Task: estimate the HSE result for Be on Al's site in amorphous Al2O3 (mean over sites) (remark: this method failed its lab check; a learned potential made the glass; the carrier often lies away from the defect).
Answer: (0/−) level relative to the valence band maximum 0.94 eV and (0/−) level's depth below the conduction band minimum 4.52 eV

Q: What does r²SCAN with HSE06 band edges give for F on S's site in Cu6SnWS8 (F-43m) (site 16e at 0.38 0.38 0.38)?
A: The (+/−) level relative to the valence band maximum is 1.13 eV and the (+/−) level's depth below the conduction band minimum is 0.47 eV.